Formula  Space group  Functional  Result
orthorhombic K2 Ni3 S4  Fddd, no. 70  r2SCAN meta-GGA  CV at 50 K 57.6 J/(mol K); CV at 100 K 120.6 J/(mol K); CV at 200 K 182.7 J/(mol K); CV at 298 K 203.4 J/(mol K); CV at 600 K 218.7 J/(mol K); CV at 1000 K 222.3 J/(mol K)
hexagonal Ir3 W1 Y2  P6_3/mmc, no. 194  r2SCAN meta-GGA  hull distance 0.0 meV per atom; cohesion energy 7.01 eV per atom; DOS at the Fermi level 0.81 per eV per atom; Sommerfeld constant without mass enhancement 11.40 mJ/(mol K²); ρ_calc 14.21 g/cm^3; heat of formation with spin-orbit effects included -0.752 eV per atom
orthorhombic BeSiN2  -  r2SCAN, quasi-harmonic to first order, at constant pressure, with the electrons' part, if any  r2SCAN-calculated heat capacity Cp at 300 K 51.2 J/(mol K)
Ba3PtSe2  Immm  r2SCAN+rVV10  CV at 50 K 90.0 J/(mol K); CV at 100 K 129.6 J/(mol K); CV at 200 K 144.0 J/(mol K); CV at 298 K 147.0 J/(mol K); CV at 600 K 148.8 J/(mol K); CV at 1000 K 149.4 J/(mol K)